First-principles data

formula  space group  theory  result
Ba2HfS2Te2  #139  PBEsol  elastic constant C44 14.49 GPa; Poisson's ratio (Hill average) 0.277; longitudinal speed of sound in a polycrystal 3.769 km/s; transverse speed of sound in a polycrystal 2.093 km/s; elastic Debye temperature 223.2 K
NbNiCo2  P4/mmm  PET-OMat-S (machine-learned potential)  elastic constant C44 136.9 GPa; Poisson's ratio (Hill average) 0.273; longitudinal speed of sound in a polycrystal 6.175 km/s; transverse speed of sound in a polycrystal 3.450 km/s; elastic Debye temperature 496.8 K
BaSrZn2SiAl  #156  PBEsol  elastic constant C44 26.41 GPa; resistivity times mean free path, ρλ (mean over directions) 19.39 10⁻¹⁶ Ω m²; resistivity times mean free path, ρλ (in the basal plane) 13.80 10⁻¹⁶ Ω m²; Poisson's ratio (Hill average) 0.289; longitudinal speed of sound in a polycrystal 4.066 km/s; transverse speed of sound in a polycrystal 2.214 km/s
Mo2W5  #166  PET-MAD-S 1.6 (machine-learned potential)  elastic constant C44 118.8 GPa; Poisson's ratio (Hill average) 0.285; longitudinal speed of sound in a polycrystal 4.763 km/s; transverse speed of sound in a polycrystal 2.613 km/s; elastic Debye temperature 345.0 K
AlCoF6  R-3  MACE-MPA-0 (machine-learned potential)  elastic constant C44 57.04 GPa; Poisson's ratio (Hill average) 0.120; longitudinal speed of sound in a polycrystal 5.763 km/s; transverse speed of sound in a polycrystal 3.787 km/s; elastic Debye temperature 525.3 K
VIrGa  #189  MACE-MPA-0 (machine-learned potential)  elastic constant C44 51.15 GPa; Poisson's ratio (Hill average) 0.345; longitudinal speed of sound in a polycrystal 4.789 km/s; transverse speed of sound in a polycrystal 2.329 km/s; elastic Debye temperature 321.0 K
SrPdCl6  R-3  PET-MAD-S 1.6+D3(BJ) (machine-learned potential)  elastic constant C44 16.74 GPa; Poisson's ratio (Hill average) 0.320; longitudinal speed of sound in a polycrystal 3.671 km/s; transverse speed of sound in a polycrystal 1.889 km/s; elastic Debye temperature 214.6 K
HfAg2  #129  HSE06  elastic constant C44 57.63 GPa; Poisson's ratio (Hill average) 0.317; longitudinal speed of sound in a polycrystal 3.681 km/s; transverse speed of sound in a polycrystal 1.904 km/s; elastic Debye temperature 236.5 K